Crystal & Space group & Theory & Result \\
\hline
tetragonal CLu5Se4 & I4/m, no. 87 & SevenNet-0 (machine-learned potential) & unit cell volume 425.3 Å³; number of formula units Z 2 \\
monoclinic C6H10Cl6O2 & P21/c, no. 14 & r²SCAN+rVV10 & unit cell volume (48 atoms) 611.0 Å³ \\
monoclinic As2Ba & P21/c, no. 14 & r²SCAN+rVV10 & unit cell volume 537.3 Å³; number of formula units Z 6 \\
monoclinic FeTe12V5 & P21/m, no. 11 & r²SCAN+rVV10 & unit cell volume (36 atoms) 936.4 Å³ \\
cubic MoSn & P213, no. 198 & r2SCAN meta-GGA & unit cell volume (8 atoms) 148.3 Å³ \\
rhombohedral Al3BaH3Ra2Si3 & R3, no. 146 & PET-MAD-S 1.6 (machine-learned potential) & unit cell volume (hexagonal axes, 36 atoms) 812.3 Å³ \\
WC-type NV & P-6m2, no. 187 & PW91 & unit cell volume 17.35 Å³; number of formula units Z 1 \\
C15b Ni5Zr & - & revPBE & unit cell volume 307.0 Å³; number of formula units Z 4 \\
Ti6C3SO & C2 & MACE-MPA-0 (machine-learned potential) & unit cell volume (Z = 2) 262.9 Å³ \\
hexagonal CSi & P63/mmc, no. 194 & RPBE & unit cell volume (4 atoms) 34.31 Å³ \\
trigonal SnTe4Zr & P-3m1, no. 164 & rVV10 & unit cell volume (Z = 1) 196.0 Å³ \\
tetragonal Sb4Sc5Te & I4/m, no. 87 & DFT (PBEsol) & unit cell volume 489.9 Å³; number of formula units Z 2 \\
cubic Co2W & Fd-3m, no. 227 & DFT (PBEsol) & unit cell volume (24 atoms) 279.0 Å³ \\
orthorhombic BiNb2O10Ta & Amm2, no. 38 & PET-OMat-S+D3(BJ) (machine-learned potential) & unit cell volume 506.1 Å³; number of formula units Z 2 \\
orthorhombic C3HfSi2 & Imm2, no. 44 & mBEEF & unit cell volume (Z = 2) 142.5 Å³ \\
TlAlPAs & P3m1 & PET-MAD-S 1.6+D3(BJ) (machine-learned potential) & unit cell volume (Z = 1) 99.27 Å³; volume per atom 24.82 Å³ \\